{"formula": "Zn₂Rh₃Ge", "sg": "Cmmm, No. 65", "xc": "r2SCAN meta-GGA", "V_zz(Ge) [×10²¹ V/m²]": -1.01, "asymmetry parameter of the electric field gradient at Ge": 0.09, "Ge NQCC (absolute value) [MHz]": 4.79, "highest NQR transition frequency for Ge [MHz]": 0.798}
{"formula": "C₃H₂F₃N", "sg": "P2₁2₁2₁, No. 19", "xc": "r2SCAN+rVV10", "V_zz(N) [×10²¹ V/m²]": 1.40, "asymmetry parameter of the electric field gradient at N": 0.20, "N NQCC (absolute value) [MHz]": 0.691, "highest NQR transition frequency for N [MHz]": 0.553}
{"formula": "Y4Se5S", "sg": "C2/m", "xc": "r2SCAN+rVV10", "V_zz(S) [×10²¹ V/m²]": -1.15, "asymmetry parameter of the electric field gradient at S": 0.16, "S NQCC (absolute value) [MHz]": 1.93, "highest NQR transition frequency for S [MHz]": 0.969}
{"formula": "Au₃CuCa₂Ge₄", "sg": "P-4m2, No. 115", "xc": "r2SCAN meta-GGA", "V_zz(Ca) [×10²¹ V/m²]": 1.15, "asymmetry parameter of the electric field gradient at Ca": 0.07, "Ca NQCC (absolute value) [MHz]": 1.13, "highest NQR transition frequency for Ca [MHz]": 0.242, "V_zz(Cu) [×10²¹ V/m²]": -0.40, "asymmetry parameter of the electric field gradient at Cu": 0.00}
{"formula": "Ba₆Ge₂NH", "sg": "P2₁/c, No. 14", "xc": "r2SCAN+rVV10", "V_zz(Ge) [×10²¹ V/m²]": 3.10, "asymmetry parameter of the electric field gradient at Ge": 0.73, "Ge NQCC (absolute value) [MHz]": 14.7, "highest NQR transition frequency for Ge [MHz]": 2.34, "V_zz(N) [×10²¹ V/m²]": -0.23, "asymmetry parameter of the electric field gradient at N": 0.59}
{"formula": "NiSr₂F₈", "sg": "C2/m, No. 12", "xc": "r2SCAN+U", "V_zz(Sr) [×10²¹ V/m²]": 9.95, "asymmetry parameter of the electric field gradient at Sr": 0.21, "Sr NQCC (absolute value) [MHz]": 73.4, "highest NQR transition frequency for Sr [MHz]": 12.2, "V_zz(Ni) [×10²¹ V/m²]": -5.61, "asymmetry parameter of the electric field gradient at Ni": 0.07}
{"formula": "LiCl·2H₂O", "sg": "P2₁/c, No. 14", "xc": "r2SCAN+rVV10", "V_zz(Li) [×10²¹ V/m²]": -0.106, "asymmetry parameter of the electric field gradient at Li": 0.55, "Li NQCC (absolute value) [MHz]": 0.103, "highest NQR transition frequency for Li [MHz]": 0.054, "V_zz(Cl) [×10²¹ V/m²]": 1.48, "asymmetry parameter of the electric field gradient at Cl": 0.24}
{"formula": "KIn2F7", "sg": "Immm", "xc": "r2SCAN meta-GGA", "V_zz(In) [×10²¹ V/m²]": 3.23, "asymmetry parameter of the electric field gradient at In": 0.40, "In NQCC (absolute value) [MHz]": 60.4, "highest NQR transition frequency for In [MHz]": 9.93}
{"formula": "CaAu2GeSe4", "sg": "I222", "xc": "r2SCAN+rVV10", "V_zz(Ca) [×10²¹ V/m²]": -2.86, "asymmetry parameter of the electric field gradient at Ca": 0.28, "Ca NQCC (absolute value) [MHz]": 2.82, "highest NQR transition frequency for Ca [MHz]": 0.600, "V_zz(Ge) [×10²¹ V/m²]": -0.52}
{"formula": "AgY₃Na₂Se₆", "sg": "C2/m, No. 12", "xc": "r2SCAN+rVV10", "V_zz(Na) [×10²¹ V/m²]": -0.027, "asymmetry parameter of the electric field gradient at Na": 0.08, "Na NQCC (absolute value) [MHz]": 0.068, "highest NQR transition frequency for Na [MHz]": 0.034, "V_zz(Ag) [×10²¹ V/m²]": -0.76, "asymmetry parameter of the electric field gradient at Ag": 0.06}
{"formula": "Sn₅InTe₆", "sg": "C2/m, No. 12", "xc": "r2SCAN+rVV10", "V_zz(In) [×10²¹ V/m²]": -0.74, "asymmetry parameter of the electric field gradient at In": 0.03, "In NQCC (absolute value) [MHz]": 13.7, "highest NQR transition frequency for In [MHz]": 2.29}
{"formula": "MoIrZn2", "sg": "P4mm", "xc": "r2SCAN meta-GGA", "V_zz(Mo) [×10²¹ V/m²]": 6.45, "asymmetry parameter of the electric field gradient at Mo": 0.00, "Mo NQCC (absolute value) [MHz]": 3.43, "highest NQR transition frequency for Mo [MHz]": 1.03}